First-principles data

Formula; Space group; System; Theory; Remark; Result
orthorhombic BaSi4Sr; Pnma, No. 62; -; r²SCAN; -; "mean onsite force constant of the barium atoms 67 N/m; mean onsite force constant of the strontium atoms 41 N/m; mean onsite force constant of the silicon atoms 133 N/m"
Ba2RhNi2; R-3m; (11-20) surface, 4.2 Å film; HSE06; doubtful: it includes the strain energy of another functional's geometry; specific surface energy 0.76 J m-2
Hf2V2CN3; Cmmm; -; r2SCAN+rVV10; -; E_form -1.40 eV atom⁻¹
rhombohedral Ag3F3O3W; R3, No. 146; -; r²SCAN; -; "principal component of the electric field gradient at the tungsten site 21.1 ×10²¹ V/m²; W-site field-gradient asymmetry parameter 0.00; principal component of the electric field gradient at the oxygen site 0.51 ×10²¹ V/m²; O-site field-gradient asymmetry parameter 0.99; O quadrupolar coupling constant CQ (absolute value) 0.317 MHz; highest-frequency O NQR line 0.084 MHz"
tetragonal Br5GaIn4; I4/m, No. 87; -; r²SCAN; -; r2SCAN-calculated gap in the absence of spin-orbit effects 1.57 eV
tetragonal Fr2I5Ni; I4mm, No. 107; -; HSE06; -; max. abs. magnetic moment per Ni atom (within atomic spheres) 1.30 Bohr magnetons
Cu4In2Sn; Cmcm; (111) surface; r²SCAN; -; work function 4.14 eV
triclinic Au8Ga2Mn; P-1, No. 2; -; r²SCAN; -; local magnetic moment on Mn 4.35 Bohr magnetons
P2O5; Fdd2; -; r²SCAN; -; "axial strain εa (%) at a volume strain of 1% -0.06; percent change in lattice parameter b per 1% change in volume 0.15; axial strain εc (%) at a volume strain of 1% 0.91"
tetragonal CaRh2Sc; P4/mmm, No. 123; -; r²SCAN; -; "NN Sc–Rh separation 2.75 angstrom; NN Ca–Rh separation 2.99 angstrom"
K2LaCeTe4; P2/m; -; r2SCAN+rVV10; -; "calculated lowest direct bandgap 1.05 eV; calculated band-gap energy (incl. SOC) 0.99 eV"
Gd3Cu3Sb4; I-43d; at 600 K; r²SCAN; -; "phonon frequency below which 50% of the heat is carried 36 cm-1; phonon frequency below which 90% of the heat is carried 109 cm-1"
orthorhombic IrMg6; Cmcm, No. 63; -; r²SCAN; -; "5d orbital population per Ir atom (occupied states) 8.8; occupied Ir 5d band centre relative to EF -2.29 eV"
RuCo2Pt5Ni2; P2/m; -; SevenNet-0 (machine-learned potential); without LO-TO splitting; highest Γ-point phonon frequency 206 cm-1
rhombohedral NdO2Rb; R-3m, No. 166; 300 K; r²SCAN; -; "median velocity of phonons carrying heat along the best-conducting direction 2.0 km s⁻¹; median relaxation time τ of the heat carriers in the direction of maximum thermal conductivity 6.7 ps"
C2H6N4O4PRb; Fdd2; -; r2SCAN+rVV10; -; "F_vib including zero-point energy at 50 K 184 meV atom⁻¹; F_vib including zero-point energy at 100 K 182 meV atom⁻¹; F_vib including zero-point energy at 200 K 175 meV atom⁻¹; F_vib including zero-point energy at 298 K 164 meV atom⁻¹; F_vib including zero-point energy at 600 K 106 meV atom⁻¹; F_vib including zero-point energy at 1000 K -11 meV atom⁻¹"